First-principles data

| formula | theory | cell volume (5 atoms) [Å³] |
|---|---|---|
| antiperovskite Sc3InN | PET-OMAD-S (machine-learned potential) | 86.04 |